Simulation summary

At the LDA level, Ti (Im-3m) shows a unit cell volume (2 atoms) of 31.89 Å³.
According to r2SCAN+rVV10, TlPbSnBr6 (P-31c) has a unit cell volume of 658.3 Å³ and a number of formula units Z of 2.
At the r2SCAN level, ScRuZn<sub>2</sub> (Fm-3m) shows a unit cell volume of 241.7 Å³ and a number of atoms in the cell of 16.
According to r2SCAN, TaW<sub>3</sub>SiP (C2) has a unit cell volume (Z = 2) of 174.0 Å³.
According to SevenNet-0 (machine-learned potential), MoPt5 (Cmmm) has a unit-cell volume of 188.3 Å³, a number of formula units Z of 2 and a volume per atom of 15.69 Å³.
According to PBEsol, AgSbSn (Amm2) has a unit cell volume (6 atoms) of 141.7 Å³.
At the r2SCAN level, Ga4N3P (R3m) shows a unit cell volume (hexagonal axes, Z = 3) of 321.2 Å³ and a volume per atom of 13.38 Å³.
At the r2SCAN+U level, KNpCl<sub>5</sub> (C2/c) shows a unit cell volume (28 atoms) of 971.3 Å³ and a volume per atom of 34.69 Å³.
At the r2SCAN+rVV10 level, CeGdO<sub>2</sub>Br<sub>2</sub> (P4mm) shows a unit-cell volume of 122.5 Å³, a number of formula units Z of 1 and a volume per atom of 20.42 Å³.
At the r2SCAN+rVV10 level, 1T-HfS2 (P-3m1) shows a volume of the unit cell of 66.73 Å³ and a number of formula units Z of 1.
According to r2SCAN, Ti<sub>4</sub>CrGa<sub>3</sub> (I4/mcm) has a conventional cell volume of 506.2 Å³ and a number of formula units Z of 4.
At the PBEsol level, W3CrB4 (Imm2) shows a unit-cell volume of 156.5 Å³ and a number of atoms in the cell of 16.
At the rev-vdW-DF2 level, Nb<sub>2</sub>Se (P4/nmm) shows a cell volume V (6 atoms) of 113.3 Å³ and a volume per atom of 18.89 Å³.
At the MACE-MPA-0 (machine-learned potential) level, Ni<sub>6</sub>MgAlC<sub>2</sub> (P4/mmm) shows a unit-cell volume of 108.8 Å³ and a number of atoms in the cell of 10.
According to r2SCAN+rVV10, AcO (F-43m) has a volume of the conventional unit cell of 202.0 Å³ and a number of formula units Z of 4.
At the vdW-DF2 level, SrPdP (Amm2) shows a unit cell volume of 143.9 Å³, a number of atoms in the cell of 6 and a volume per atom of 23.98 Å³.